Simulation summary

Calculations on Be4SiP4 in P-43m with DFT (r2SCAN) yield a unit cell volume of 131.7 Å³, a number of atoms in the cell of 9 and a volume per atom of 14.63 Å³.
Calculations on BeHg3SeTe3 in Pmm2, no. 25 with SOGGA yield a conventional cell volume (Z = 1) of 234.2 Å³.